Simulation summary

When Ti3MoAl2 (P4/mmm, #123) is calculated with PET-MAD-S 1.6 (machine-learned potential), the unit cell volume is 96.52 Å³ and the number of atoms in the cell is 6.
When TiRu5 (Cmmm, #65) is calculated with r2SCAN meta-GGA, the unit-cell volume (Z = 2) is 167.8 Å³.
When Sc6AgAuIn4 (I4/mmm, #139) is calculated with SG4, the volume of the unit cell is 502.4 Å³ and the number of atoms in the cell is 24.
We ran HSE06 hybrid DFT on Mo3PdSe8 (R-3) and found that its unit-cell volume (hexagonal axes) is 718.3 Å³ and its number of formula units Z is 3.
We ran r²SCAN+D3 on ferroelectric LiNbO3 (R3c) and found that its conventional cell volume (hexagonal axes, Z = 6) is 312.9 Å³ and its volume per atom is 10.43 Å³.
When LiMnF4 (P21/c) is calculated with DFT (PBE), the volume of the unit cell (12 atoms) is 142.3 Å³.
When V2CoB2 (P4/mbm, #127) is calculated with r2SCAN meta-GGA, the conventional cell volume (Z = 2) is 93.00 Å³.
We ran r2SCAN meta-GGA on YNi5Si2 (Immm, #71) and found that its volume of the unit cell (16 atoms) is 209.6 Å³ and its volume per atom is 13.10 Å³.
We ran PBE+D3(BJ) on skippenite (Bi2Se2Te) (R-3m, #166) and found that its volume of the conventional unit cell (hexagonal axes, Z = 3) is 447.1 Å³.
We ran EAM (force field) on CoPtCu (I4mm, #107) and found that its unit cell volume (6 atoms) is 73.53 Å³.
We ran HISS on IrPtAl2 (Fm-3m, #225) and found that its volume of the unit cell (16 atoms) is 219.8 Å³.
When hexagonal lanthanum oxide (P-3m1, #164) is calculated with MS2, the conventional cell volume is 80.91 Å³ and the number of formula units Z is 1.
When CuCdSn4O6 (Pm, #6) is calculated with DFT (PBEsol) (remark: doubtful), the volume of the unit cell is 207.3 Å³, the number of atoms in the cell is 12 and the volume per atom is 17.28 Å³.
We ran r2SCAN meta-GGA on keutschite (AgCu2AsS4) and found that its unit cell volume (16 atoms) is 311.1 Å³ and its volume per atom is 19.45 Å³.
When FrPtH (Cmcm) is calculated with BEEF-vdW, the unit cell volume is 350.7 Å³ and the number of formula units Z is 4.
When Ag2As2S3TeSe2 (Cm, #8) is calculated with PET-OMAD-S (machine-learned potential), the unit cell volume (20 atoms) is 503.7 Å³.
When AlP (aluminum phosphide) (P63cm, #185) is calculated with r2SCAN meta-GGA, the volume of the conventional unit cell is 1115 Å³ and the number of atoms in the cell is 36.
We ran r²SCAN+D3(BJ) on MgTe (magnesium telluride) (R-3m, #166) and found that its conventional cell volume (hexagonal axes) is 393.6 Å³ and its number of formula units Z is 6.
We ran DFT-LDA on WC-type tungsten mononitride and found that its unit cell volume (Z = 1) is 19.91 Å³.
When CsYCdI6 (P312) is calculated with r²SCAN+SOC, the conventional cell volume is 458.4 Å³, the number of atoms in the cell is 9 and the volume per atom is 50.93 Å³.
When TiSi3C4 (P3m1, #156) is calculated with PET-OMAD-S (machine-learned potential), the unit cell volume (8 atoms) is 87.92 Å³ and the volume per atom is 10.99 Å³.
We ran r²SCAN+rVV10 on K2NaP (F-43m, #216) and found that its unit cell volume is 421.0 Å³ and its number of atoms in the cell is 16.
We ran DFT-LDA on SrCu2SiAs (I4mm, #107) and found that its conventional cell volume (Z = 2) is 169.4 Å³ and its volume per atom is 16.94 Å³.
When AlPbO3 (P-31m, #162) is calculated with PET-OMat-S (machine-learned potential), the volume of the conventional unit cell (Z = 2) is 156.4 Å³ and the volume per atom is 15.64 Å³.
When ordered Zn0.5Cd0.5Se (P3m1, #156) is calculated with DFT (PBE), the cell volume (4 atoms) is 106.6 Å³.
We ran r2SCAN meta-GGA on Ti2NbAl2 (C2/m) and found that its cell volume (Z = 4) is 329.6 Å³.
When TaVS5 (I4mm, #107) is calculated with PET-OMAD-S (machine-learned potential), the unit cell volume is 430.7 Å³, the number of formula units Z is 2 and the volume per atom is 30.76 Å³.
We ran r²SCAN+D3(BJ) on γ-selenium dioxide and found that its cell volume is 339.0 Å³ and its number of atoms in the cell is 24.
When Mg8Pt2Ag (Imm2) is calculated with r2SCAN meta-GGA, the unit cell volume is 418.4 Å³ and the number of formula units Z is 2.
When Bi2Se3 (bismuth selenide) (P21/m, #11) is calculated with r2SCAN meta-GGA, the unit cell volume is 319.3 Å³, the number of formula units Z is 2 and the volume per atom is 31.93 Å³.
We ran r2SCAN meta-GGA on Ba3Tc2O7 (I4/mmm, #139) and found that its unit cell volume (Z = 2) is 349.0 Å³.
We ran DFT (PBEsol) on Zn4SSeTe2 (P-4m2, #115) and found that its unit cell volume is 193.8 Å³ and its number of formula units Z is 1.